Computed values

the (100) SrCaCoF7 surface in Pnma, orthorhombic (F termination above CaF4) was studied in r2SCAN+U, where its E − E_VBM of occupied surface states equals 0.29 eV, its depth of empty surface states below the conduction band minimum equals 0.73 eV and its average surface stress (fxx + fyy)/2 (positive in tension) equals 0.0 N/m. half-Heusler titanium cobalt antimonide in F-43m, cubic (+1.5% equibiaxial strain in (001), other strain components zero) was studied in PBEsol (remark: doubtful), where its average electron effective mass equals 2.17 m0. Within PBEsol, RaPtCl6 in R-3m, rhombohedral (remark: without LO-TO splitting) is found to have a highest optical phonon frequency at Γ of 340 cm^-1. Within r2SCAN, MnPt2O6 in P-31m, trigonal is found to have a distance to the convex hull of 150 meV atom⁻¹, a cohesive energy per atom of 4.45 eV/atom, a mass density of 9.90 g cm⁻³ and a heat of formation with spin-orbit effects included of -0.958 eV/atom. Within r2SCAN, CaAg10Al2 in Fmmm, orthorhombic is found to have a spectral width of the hyperbolic regime of 0.00 eV and an average interband ε₂ between 800 and 2500 nm of 54. Within r2SCAN, Cu2AgZn2 in P4/mbm, tetragonal is found to have a Cu 3d contribution to N(EF) in states per eV per Cu atom of 0.060, an Ag 4d contribution to N(EF) in states per eV per Ag atom of 0.035 and a Zn 3d contribution to N(EF) in states per eV per Zn atom of 0.006. Within WC, SrYCuS2Se in Cmcm, orthorhombic is found to have an average electron effective mass of 0.73 m0. URu2Rh in P4/mmm, tetragonal was studied in r2SCAN, where its unscreened Drude plasma frequency ħω_p equals 5.63 eV, its lowest principal unscreened plasma frequency equals 5.25 eV, its energy of the lowest-lying plasmon equals 11.75 eV, its quasi-static Q_LSPR (−ε1/ε2) at 633 nm equals 0.01, its solar-weighted absorptance of an optically thick sample equals 35 % and its T_vis of a 10 nm film equals 12 %. CrMnCoGa in Imm2, orthorhombic was studied in r2SCAN, where its largest local spin moment inside an integration sphere equals 3.37 μ_B. Within r2SCAN, Ca2Cu3O5 in Cmmm, orthorhombic is found to have an isochoric specific heat capacity (298 K) of 0.587 kJ/(kg K). Within DD-RSH-CAM, LaTmSc2O6 in Pmc21, orthorhombic (remark: 4f levels left out) is found to have a theoretical excess of the smallest direct bandgap over the fundamental bandgap at the DD-RSH-CAM level of 0.00 eV. TlPuO4 in P21/c, monoclinic was studied in r2SCAN, where its distance to the convex hull equals 96 meV atom⁻¹, its cohesive energy per atom equals 4.80 eV/atom, its mass density equals 8.46 g cm⁻³ and its heat of formation with spin-orbit effects included equals -2.068 eV/atom.